Compound  Space group  Functional  Result
Zr3ZnAl3Ge2  P-62m  r2SCAN  imaginary part of the interband dielectric function at 3 eV 21; imaginary part of the interband dielectric function at 5 eV 11
Y4Mg3Cd  P4/mmm  r2SCAN  imaginary part of the interband dielectric function at 3 eV 9.9; imaginary part of the interband dielectric function at 5 eV 6.0
LaRuAl5  P4/mmm  r2SCAN  imaginary part of the interband dielectric function at 0.5 eV 57; imaginary part of the interband dielectric function at 0.75 eV 25; imaginary part of the interband dielectric function at 1 eV 26; imaginary part of the interband dielectric function at 1.25 eV 26; imaginary part of the interband dielectric function at 1.5 eV 18; imaginary part of the interband dielectric function at 2 eV 14
CaNi2CuGa4  R-3m  r2SCAN  imaginary part of the interband dielectric function at 3 eV 11; imaginary part of the interband dielectric function at 5 eV 11
GaZrS  P4/nmm  r2SCAN  imaginary part of the interband dielectric function at 0.5 eV 24; imaginary part of the interband dielectric function at 0.75 eV 12; imaginary part of the interband dielectric function at 1 eV 8.6; imaginary part of the interband dielectric function at 1.25 eV 11; imaginary part of the interband dielectric function at 1.5 eV 13; imaginary part of the interband dielectric function at 2 eV 14
Co3Al3Si4  Im-3m  r2SCAN  imaginary part of the interband dielectric function at 0.5 eV 52; imaginary part of the interband dielectric function at 0.75 eV 59; imaginary part of the interband dielectric function at 1 eV 28; imaginary part of the interband dielectric function at 1.25 eV 20; imaginary part of the interband dielectric function at 1.5 eV 22; imaginary part of the interband dielectric function at 2 eV 17
Ni4Ir2GaSi  P-4m2  r2SCAN  imaginary part of the interband dielectric function at 3 eV 13; imaginary part of the interband dielectric function at 5 eV 6.8
MgTa4Ir5  P4/mmm  r2SCAN  imaginary part of the interband dielectric function at 0.5 eV 45; imaginary part of the interband dielectric function at 0.75 eV 20; imaginary part of the interband dielectric function at 1 eV 11; imaginary part of the interband dielectric function at 1.25 eV 8.9; imaginary part of the interband dielectric function at 1.5 eV 12; imaginary part of the interband dielectric function at 2 eV 18
AgAuZn14  Amm2  r2SCAN  imaginary part of the interband dielectric function at 3 eV 8.3; imaginary part of the interband dielectric function at 5 eV 2.1
Ca2Pt7GaAs3  I-4m2  r2SCAN  imaginary part of the interband dielectric function at 3 eV 12; imaginary part of the interband dielectric function at 5 eV 7.3
CaAg2Zn2  I4/mmm  r2SCAN  imaginary part of the interband dielectric function at 0.5 eV 93; imaginary part of the interband dielectric function at 0.75 eV 55; imaginary part of the interband dielectric function at 1 eV 37; imaginary part of the interband dielectric function at 1.25 eV 16; imaginary part of the interband dielectric function at 1.5 eV 14; imaginary part of the interband dielectric function at 2 eV 7.3
BaLaIr4Ge4  P4/mmm  r2SCAN  imaginary part of the interband dielectric function at 3 eV 12; imaginary part of the interband dielectric function at 5 eV 8.8
CaZrAs2  R-3m  r2SCAN  imaginary part of the interband dielectric function at 3 eV 6.4; imaginary part of the interband dielectric function at 5 eV 10
Nb3BP  Cmcm  r2SCAN  imaginary part of the interband dielectric function at 0.5 eV 67; imaginary part of the interband dielectric function at 0.75 eV 46; imaginary part of the interband dielectric function at 1 eV 35; imaginary part of the interband dielectric function at 1.25 eV 27; imaginary part of the interband dielectric function at 1.5 eV 24; imaginary part of the interband dielectric function at 2 eV 22
Ag3Au4Al2  C2/m  r2SCAN  imaginary part of the interband dielectric function at 0.5 eV 62; imaginary part of the interband dielectric function at 0.75 eV 37; imaginary part of the interband dielectric function at 1 eV 23; imaginary part of the interband dielectric function at 1.25 eV 16; imaginary part of the interband dielectric function at 1.5 eV 20; imaginary part of the interband dielectric function at 2 eV 13
Sc2Pt2Zn3  C2/m  r2SCAN  imaginary part of the interband dielectric function at 3 eV 10; imaginary part of the interband dielectric function at 5 eV 8.9
Zr2PTe2  R-3m  r2SCAN+rVV10  imaginary part of the interband dielectric function at 3 eV 15; imaginary part of the interband dielectric function at 5 eV 6.8
Ca3Pt2Ga4  C2/m  r2SCAN  imaginary part of the interband dielectric function at 3 eV 8.4; imaginary part of the interband dielectric function at 5 eV 5.6
Ti6SiAs2  P-62m  r2SCAN  imaginary part of the interband dielectric function at 3 eV 14; imaginary part of the interband dielectric function at 5 eV 11
YbThGe2O7  C2  r2SCAN  imaginary part of the interband dielectric function at 0.5 eV 4.9; imaginary part of the interband dielectric function at 0.75 eV 1.6; imaginary part of the interband dielectric function at 1 eV 1.6; imaginary part of the interband dielectric function at 1.25 eV 1.7; imaginary part of the interband dielectric function at 1.5 eV 1.6; imaginary part of the interband dielectric function at 2 eV 1.4
YAu4Ga2Al  R-3m  r2SCAN  imaginary part of the interband dielectric function at 0.5 eV 87; imaginary part of the interband dielectric function at 0.75 eV 82; imaginary part of the interband dielectric function at 1 eV 46; imaginary part of the interband dielectric function at 1.25 eV 31; imaginary part of the interband dielectric function at 1.5 eV 22; imaginary part of the interband dielectric function at 2 eV 18
RhPt3Ga2  Pmc2_1  r2SCAN  imaginary part of the interband dielectric function at 3 eV 13; imaginary part of the interband dielectric function at 5 eV 7.6
Pt4Zn3In  I4/mmm  r2SCAN  imaginary part of the interband dielectric function at 0.5 eV 12; imaginary part of the interband dielectric function at 0.75 eV 22; imaginary part of the interband dielectric function at 1 eV 17; imaginary part of the interband dielectric function at 1.25 eV 18; imaginary part of the interband dielectric function at 1.5 eV 13; imaginary part of the interband dielectric function at 2 eV 11
Sc2MgHfRh4  R-3m  r2SCAN  imaginary part of the interband dielectric function at 3 eV 9.2; imaginary part of the interband dielectric function at 5 eV 14
Ba2Sr2Pt3  C2/m  r2SCAN  imaginary part of the interband dielectric function at 0.5 eV 36; imaginary part of the interband dielectric function at 0.75 eV 28; imaginary part of the interband dielectric function at 1 eV 20; imaginary part of the interband dielectric function at 1.25 eV 13; imaginary part of the interband dielectric function at 1.5 eV 11; imaginary part of the interband dielectric function at 2 eV 8.4
TaRh2  I4_1/amd  r2SCAN  imaginary part of the interband dielectric function at 3 eV 28; imaginary part of the interband dielectric function at 5 eV 13
ScMgAg4  Cmmm  r2SCAN  imaginary part of the interband dielectric function at 3 eV 12; imaginary part of the interband dielectric function at 5 eV 5.0
Tl2Cu2SeS3  C2  r2SCAN  imaginary part of the interband dielectric function at 3 eV 4.0; imaginary part of the interband dielectric function at 5 eV 6.8
Sc2RuGeSi  C2/m  r2SCAN  imaginary part of the interband dielectric function at 0.5 eV 35; imaginary part of the interband dielectric function at 0.75 eV 34; imaginary part of the interband dielectric function at 1 eV 28; imaginary part of the interband dielectric function at 1.25 eV 22; imaginary part of the interband dielectric function at 1.5 eV 19; imaginary part of the interband dielectric function at 2 eV 17
CaLaPd5Si2  P4/mmm  r2SCAN  imaginary part of the interband dielectric function at 3 eV 8.0; imaginary part of the interband dielectric function at 5 eV 7.0
La12Rh6Sn  Im-3  r2SCAN  imaginary part of the interband dielectric function at 3 eV 13; imaginary part of the interband dielectric function at 5 eV 7.4
CaLaY2Bi4  P2/m  r2SCAN+rVV10  imaginary part of the interband dielectric function at 0.5 eV 6.6; imaginary part of the interband dielectric function at 0.75 eV 22; imaginary part of the interband dielectric function at 1 eV 16; imaginary part of the interband dielectric function at 1.25 eV 13; imaginary part of the interband dielectric function at 1.5 eV 10; imaginary part of the interband dielectric function at 2 eV 8.4